Formula	Space group	Method	Result
Tm₁₀Ca₅H₄O₁₀F₁₆	#164	DFT-PBEsol	B_0 107 GPa
C₈H₅NO₃	#14	r2SCAN+rVV10	number of electrons in occupied 2p states per N atom 3.2; nitrogen 2p band centre (filled states only, valence band top at zero) -4.14 eV